Ni1 Pt1 Si1 (P6₃/mmc) | PBEsol | unit cell volume 74.63 Å³ | number of formula units Z 2
Hg2 Mg1 Se3 (Cm) | HSE06 | unit cell volume 682.3 Å³ | number of formula units Z 4
zirconium(IV) nitride (C2/m) | PBE | unit cell volume (14 atoms) 215.5 Å³
NaCl-type cesium hydride | r2SCAN | unit cell volume 259.8 Å³ | number of atoms in the cell 8 | volume per atom 32.48 Å³
Ba1 Mg2 S3 (Cmcm) | PET-OMat-S (machine-learned potential) | unit cell volume (Z = 4) 645.6 Å³
As4 Cd1 Sr4 Zn1 (Cm) | PBEsol | unit cell volume 543.0 Å³ | number of atoms in the cell 20 | volume per atom 27.15 Å³
Cu2 Fe1 Pt1 (P4/mmm) | MACE-MPA-0 (machine-learned potential) | unit cell volume 52.87 Å³ | number of formula units Z 1
lutetium tantalate (P2/c) | PBE | unit cell volume (12 atoms) 152.6 Å³
Bi1 Cu1 O1 Se1 (P4/nmm) | PET-MAD-S 1.6 (machine-learned potential) | unit cell volume (8 atoms) 139.1 Å³
B3 Ru5 W2 (Cmc2₁) | r2SCAN | unit cell volume (Z = 4) 469.2 Å³
As2 Ga2 In3 Sb3 (R3m) | r2SCAN | unit cell volume (hexagonal axes) 899.2 Å³ | number of atoms in the cell 30
Sc1 Se2 (P4/nmm) | PET-OMat-S (machine-learned potential) | unit cell volume 123.5 Å³ | number of formula units Z 2
Ag2 O4 Sr1 (I4₁/a) | r2SCANh | unit cell volume (28 atoms) 381.6 Å³
In1 Sb3 Se6 (P2₁/m) | r2SCAN+rVV10 | unit cell volume 551.2 Å³ | number of formula units Z 2 | volume per atom 27.56 Å³
Ta1 V7 (I4/mmm) | HSE06 | unit cell volume (16 atoms) 219.5 Å³
Ba1 I1 In1 O6 (P312) | GAM | unit cell volume 150.0 Å³ | number of atoms in the cell 9 | volume per atom 16.66 Å³